crystal; symmetry; functional; result
4H-Ag; P63/mmc; r²SCAN+D3(BJ); "unit cell volume (4 atoms) 67.70 Å³; volume per atom 16.92 Å³"
strontium iridium cobalt boride (SrIrCoB2); No. 119; GGA-PBEsol; conventional cell volume (Z = 2) 147.0 Å³
V4Co2AlB12; Immm; r²SCAN; "cell volume V (Z = 2) 296.0 Å³; volume per atom 7.790 Å³"
As2 B2 In3 Sb3; No. 160; GGA-PBEsol; conventional cell volume (hexagonal axes, Z = 3) 762.4 Å³
As1 I2 In1 Pb1; No. 187; r²SCAN+rVV10; "unit cell volume 206.9 Å³; number of formula units Z 1"
Rh-Au-Ag compound RhAuAg4; No. 47; N12; "cell volume 99.12 Å³; number of atoms in the cell 6"
As1 F5 K3 Mo1; No. 2; r²SCAN+U; "cell volume V 393.0 Å³; number of atoms in the cell 20"
potassium zinc sulfide (K6ZnS4); No. 186; PET-OMAD-S (machine-learned potential); cell volume (22 atoms) 616.2 Å³
NaLiBa2; Pm-3m; r²SCAN; "unit cell volume 773.0 Å³; number of formula units Z 4"
chromium manganese telluride (CrMnTe2); No. 164; GGA-PBE; unit cell volume (4 atoms) 90.40 Å³
Ti-V-Al compound TiV2Al4; No. 139; r²SCAN; "unit cell volume (Z = 2) 211.5 Å³; volume per atom 15.11 Å³"
LuB3O6; P63; GGA-PBE; "unit cell volume 181.6 Å³; number of formula units Z 2"
Ag2LuB6; Cmmm; PET-OMAD-S (machine-learned potential); "volume of the unit cell 184.7 Å³; number of formula units Z 2"
yttrium niobium boride (YNbB4); No. 191; r²SCAN+rVV10; "unit-cell volume (6 atoms) 62.22 Å³; volume per atom 10.37 Å³"
LiZnHB2O5; P1; HSE; unit cell volume (Z = 1) 96.30 Å³
Sc2YN3; Cmcm; PET-OMat-S (machine-learned potential); conventional cell volume (24 atoms) 303.9 Å³
Ge1 Si5; No. 119; GGA-PBEsol; "unit cell volume 245.0 Å³; number of formula units Z 2"
Co3Fe3O8; C2/m; r²SCAN; unit cell volume (28 atoms) 281.4 Å³
Ta-Nb-Pt-Al compound TaNb2Pt3Al6; No. 65; SOGGA; unit cell volume (Z = 2) 365.3 Å³
orthorhombic LaFeO3; -; r²SCAN+D4; cell volume V (Z = 4) 241.2 Å³
Ag1 Cu1 Ge4 N6; No. 38; rev-vdW-DF2; "unit cell volume (Z = 4) 603.2 Å³; volume per atom 12.57 Å³"
MgAl2O3(OH)2; C2/m; r²SCAN+D3; "unit-cell volume 161.8 Å³; number of formula units Z 2"
S2 Se2 Sn5 Te1; No. 160; HSE; "conventional cell volume (hexagonal axes, 30 atoms) 821.0 Å³; volume per atom 27.37 Å³"
iron aluminum boride (Fe21Al2B6); No. 225; r²SCAN; "cell volume V 1217 Å³; number of formula units Z 4"